Simulation summary

Ta11W5 in Pm, No. 6 / DFT-r2SCAN / unit cell volume (16 atoms) 276.2 Å³
Ra4SrTe5 in R-3m, No. 166 / PET-MAD-S 1.6 (machine-learned potential) / cell volume (hexagonal axes, Z = 3) 1370 Å³ / volume per atom 45.65 Å³
Be3BrCl5 in Pna2_1, No. 33 / HSE06+D3 / cell volume V 807.8 Å³ / number of atoms in the cell 36 / volume per atom 22.44 Å³
AuNi2Sn4 in R-3m, No. 166 / DFT-PBEsol / volume of the unit cell (hexagonal axes, Z = 3) 407.9 Å³ / volume per atom 19.42 Å³